Simulation summary

OFR2 predicts that FeCo3 (space group P-6m2, #187) has a ρ of 9.04 g/cc and a total density of states (TDOS) at E_F of 1.05 per eV per atom.

r2SCAN predicts that Cr4SiS8 (space group F-43m) has a ρ of 3.41 g/cc, a formation energy with respect to competing phases of 47 meV atom⁻¹ and an E_coh of 4.18 eV per atom.

r2SCAN+rVV10 predicts that amorphous SiO2–SrO–Al2O3 (71.7 mol% SiO2, 21.4 mol% SrO, 7 mol% Al2O3) (remark: a learned potential made the glass) has a mass density of 2.877 g/cc, an E-modulus of 70.999 GPa, an average coordination number of the cations of 4.573, an average bond distance of 1.944 Å and an energy of formation from the elements of -3.098 eV per atom.

r2SCAN predicts that cesium metatantalate (CsTaO3) (space group P4mm, #99) has a ρ of 6.65 g/cc, a formation energy with respect to competing phases of 58 meV atom⁻¹ and an E_coh of 6.23 eV per atom.

r2SCAN+rVV10 gives amorphous Te40As36Ge24 (remark: a learned potential made the glass) a mass density of 5.181 g/cc, an E-modulus of 25.332 GPa, a CN_avg of 2.853, an average bond distance of 2.577 Å and an energy of formation from the elements of 0.077 eV per atom.

r2SCAN+rVV10 predicts that beta-uranous-uranic oxide has a ρ of 8.34 g/cc, a formation energy with respect to competing phases of -4 meV atom⁻¹ and an E_coh of 7.15 eV per atom. When it is measured, the density is 8.38 g/cm³ (β, orthorhombic).

r2SCAN+rVV10 gives In3O4 (space group Fd-3m, #227) a ρ of 6.89 g/cc, a formation energy with respect to competing phases of 118 meV atom⁻¹, an E_coh of 4.46 eV per atom and a total density of states (TDOS) at E_F of 0.17 per eV per atom.

r2SCAN predicts that MnFeCoGe (space group F-43m, #216) has a ρ of 8.82 g/cc.

r2SCAN gives ZnCdO2 (space group P-4m2, #115) a ρ of 6.224 g/cc, a mean distance to the closest neighbouring atom of 2.040 Å, an average distance d_avg from Zn to the 4 nearest atoms of 1.989 Å and an average distance d_avg from Cd to the 4 nearest atoms of 2.196 Å.

r2SCAN predicts that ScZrPt2SnBi (space group P-4m2, #115) has a ρ of 10.66 g/cc and an E_coh of 5.53 eV per atom.

r2SCAN predicts that ScOsO4 (space group P2/c, #13) has a ρ of 7.28 g/cc, a formation energy with respect to competing phases of 35 meV atom⁻¹ and an E_coh of 6.15 eV per atom.

r2SCAN gives Zr4PtB6 (space group P-6m2, #187) a ρ of 7.96 g/cc, a formation energy with respect to competing phases of 111 meV atom⁻¹, an E_coh of 6.94 eV per atom and a total density of states (TDOS) at E_F of 0.38 per eV per atom.

r2SCAN gives BaSn2Ge (space group I-42m, #121) a ρ of 6.279 g/cc, a mean distance to the closest neighbouring atom of 3.010 Å, an a-axis lattice constant of 8.450 Å, a c of 13.26 Å, an average distance d_avg from Ge to the 5 nearest atoms of 2.972 Å and an average distance d_avg from Sn to the 5 nearest atoms of 3.019 Å.

r2SCAN+rVV10 gives amorphous SnO2–ZnO–Ga2O3 (46.9 mol% SnO2, 38.9 mol% ZnO, 14.3 mol% Ga2O3) (remark: a learned potential made the glass) a mass density of 6.079 g/cc, an E-modulus of 116.614 GPa, an average coordination number of the cations of 5.092, an average bond distance of 2.008 Å and an energy of formation from the elements of -1.769 eV per atom.

r2SCAN+rVV10 gives amorphous Hf68Sr32 oxide (remark: a learned potential made the glass) a mass density of 7.699 g/cc, an E-modulus of 108.049 GPa, an average coordination number of the cations of 6.320, an average bond distance of 2.262 Å and an energy of formation from the elements of -3.630 eV per atom.

r2SCAN+rVV10 gives PbYbSnTe3 (space group P3m1, #156) a ρ of 7.51 g/cc and an E_coh of 3.56 eV per atom.

r2SCAN gives CaCe2P3 (space group P-3m1) a ρ of 4.53 g/cc, a formation energy with respect to competing phases of 13 meV atom⁻¹, an E_coh of 4.96 eV per atom and a total density of states (TDOS) at E_F of 1.52 per eV per atom.

LDA predicts that Ni3Ru2Al6 (space group Immm, #71) has a ρ of 6.41 g/cc, a formation energy with respect to competing phases of 38 meV atom⁻¹ and a total density of states (TDOS) at E_F of 0.34 per eV per atom.

r2SCAN predicts that Ti(SeO3)2 (space group P2_1/c, #14) has a ρ of 3.94 g/cc, a formation energy with respect to competing phases of -55 meV atom⁻¹ and an E_coh of 4.61 eV per atom.

r2SCAN gives CaRuSb2Te6 (space group C2/m, #12) a ρ of 5.98 g/cc, a formation energy with respect to competing phases of 184 meV atom⁻¹, an E_coh of 3.09 eV per atom and a total density of states (TDOS) at E_F of 0.25 per eV per atom.

r2SCAN gives VGeP (space group I4mm) a ρ of 6.384 g/cc, a mean distance to the closest neighbouring atom of 2.498 Å, an a-axis lattice constant of 3.165 Å, a c of 8.028 Å and an average of the 10 shortest interatomic distances from the P site of 2.617 Å.

r2SCAN gives Fe74B20P6 glass (remark: a learned potential made the glass) a mass density of 7.16 g/cc.

r2SCAN predicts that Y2Pd14B5 (space group I4_1/amd, #141) has a ρ of 9.89 g/cc.

r2SCAN gives Fe2Rh4GaAl (space group P4/mmm, #123) a ρ of 9.62 g/cc.

r2SCAN gives Ca3La2Ag3NbF18 (space group Pm, #6) a ρ of 5.34 g/cc, a formation energy with respect to competing phases of 187 meV atom⁻¹ and an E_coh of 5.08 eV per atom.

HSE06+D3 gives C4H15B11Br6Sn (space group P-1, #2) a ρ of 2.529 g/cc, a mean distance to the closest neighbouring atom of 1.390 Å, an a-axis lattice constant of 7.688 Å, a b-axis lattice constant of 10.77 Å, a c of 13.15 Å and an average of the 3 shortest interatomic distances from the Sn site of 2.118 Å.

r2SCAN predicts that Co12Ga3Ge (space group R-3m, #166) has a ρ of 9.02 g/cc, a formation energy with respect to competing phases of 16 meV atom⁻¹, an E_coh of 4.39 eV per atom and a total density of states (TDOS) at E_F of 0.75 per eV per atom.

r2SCAN predicts that Ba2PbSb2O8 (space group R-3m, #166) has a ρ of 6.36 g/cc, a formation energy with respect to competing phases of 140 meV atom⁻¹ and an E_coh of 4.64 eV per atom.

r2SCAN+rVV10 predicts that amorphous In2O3-SnO2 (molar ratio 40.8:59.2) (remark: a learned potential made the glass) has a mass density of 6.77 g/cc.

r2SCAN+rVV10 predicts that YAu3S3 (space group R-3c, #167) has a ρ of 8.04 g/cc and an E_coh of 4.40 eV per atom.

r2SCAN+rVV10 predicts that amorphous TiO2-La2O3-Nb2O5 (molar ratio 88.3:7.3:4.5) (remark: a learned potential made the glass) has a mass density of 4.45 g/cc.

r2SCAN predicts that PtCu4 (space group I4/m, #87) has a ρ of 12.13 g/cc, a formation energy with respect to competing phases of 19 meV atom⁻¹, an E_coh of 4.36 eV per atom and a total density of states (TDOS) at E_F of 0.31 per eV per atom.